Ca4Sc3N5 (R-3m) | r2SCAN+rVV10, harmonic, at constant volume | lattice specific heat at 298 K in the harmonic approximation (r2SCAN) 244 J/(mol K)
orthorhombic AlHf3N (Cmcm) | r2SCAN, harmonic, at constant volume | lattice specific heat at 298 K in the harmonic approximation (r2SCAN) 109.0 J/(mol K) [experiment: AlHf3N (phase not stated): heat capacity = 124 J/(mol K) (ceramic, 298 K)]
monoclinic CNbTi3 (C2/m) | r2SCAN, harmonic, at constant volume | lattice specific heat at 298 K in the harmonic approximation (r2SCAN) 105.5 J/(mol K)
orthorhombic AsNbO5 (Pnma) | r2SCAN, harmonic, at constant volume | lattice specific heat at 298 K in the harmonic approximation (r2SCAN) 124.6 J/(mol K)
tetragonal NTaW (P4/nmm) | r2SCAN, harmonic, at constant volume | lattice specific heat at 298 K in the harmonic approximation (r2SCAN) 61.8 J/(mol K)
orthorhombic HfO4Sn (Cmmm) | r2SCAN, harmonic, at constant volume | lattice specific heat at 298 K in the harmonic approximation (r2SCAN) 112.8 J/(mol K)
tetragonal O4SnTi (P-421m) | r2SCAN, harmonic, at constant volume | lattice specific heat at 298 K in the harmonic approximation (r2SCAN) 111.6 J/(mol K)
rock salt OZn | r2SCAN, harmonic, at constant volume | lattice specific heat at 298 K in the harmonic approximation (r2SCAN) 42.6 J/(mol K) [experiment: OZn (P63mc): heat capacity = 40.28 J/(mol K) (298 K)]
trigonal C2HfZr3 (P-3m1) | r2SCAN, harmonic, at constant volume | lattice specific heat at 298 K in the harmonic approximation (r2SCAN) 123.6 J/(mol K)
hexagonal Hf2ReV3 (P63/mmc) | r2SCAN, harmonic, at constant volume | lattice specific heat at 298 K in the harmonic approximation (r2SCAN) 140.4 J/(mol K)
rhombohedral C3NSc8 (R-3m) | r2SCAN, harmonic, at constant volume | lattice specific heat at 298 K in the harmonic approximation (r2SCAN) 246 J/(mol K)
YAgS2 (P-3m1), element: Ag | r2SCAN+rVV10, harmonic, at constant volume | lattice specific heat at 298 K in the harmonic approximation (r2SCAN) 93.6 J/(mol K)
orthorhombic CaCuO3 (Pnma) | r2SCAN, harmonic, at constant volume | lattice specific heat at 298 K in the harmonic approximation (r2SCAN) 102.5 J/(mol K)
orthorhombic PdPtS2 (Pmmm) | r2SCAN, harmonic, at constant volume | lattice specific heat at 298 K in the harmonic approximation (r2SCAN) 86.8 J/(mol K)
FeB-type HfSi | r2SCAN, harmonic, at constant volume | lattice specific heat at 298 K in the harmonic approximation (r2SCAN) 44.0 J/(mol K)
delafossite CuRhO2 (R-3m), element: Cu | r2SCAN, harmonic, at constant volume | lattice specific heat at 298 K in the harmonic approximation (r2SCAN) 74.4 J/(mol K)
tetragonal Ca5Ni2Sb (I4/mcm) | r2SCAN, harmonic, at constant volume | lattice specific heat at 298 K in the harmonic approximation (r2SCAN) 192.0 J/(mol K)
tetragonal As3SeZr2 (P4mm) | r2SCAN, harmonic, at constant volume | lattice specific heat at 298 K in the harmonic approximation (r2SCAN) 141.6 J/(mol K)
ZnInGaO4 (R3m) | r2SCAN, harmonic, at constant volume | lattice specific heat at 298 K in the harmonic approximation (r2SCAN) 135.8 J/(mol K)
orthorhombic OSc (Pmmn) | r2SCAN, harmonic, at constant volume | lattice specific heat at 298 K in the harmonic approximation (r2SCAN) 40.4 J/(mol K)
CGaTi2 MAX phase (P63/mmc), element: Ga | r2SCAN, harmonic, at constant volume | lattice specific heat at 298 K in the harmonic approximation (r2SCAN) 79.2 J/(mol K)
trigonal Hf2MgN3 (P-3m1), at: M | r2SCAN, harmonic, at constant volume | lattice specific heat at 298 K in the harmonic approximation (r2SCAN) 115.8 J/(mol K)
monoclinic N5Sc3Zr2 (C2/m) | r2SCAN, harmonic, at constant volume | lattice specific heat at 298 K in the harmonic approximation (r2SCAN) 190 J/(mol K)
La2ScAlO6 (R-3) | r2SCAN, harmonic, at constant volume | lattice specific heat at 298 K in the harmonic approximation (r2SCAN) 194 J/(mol K)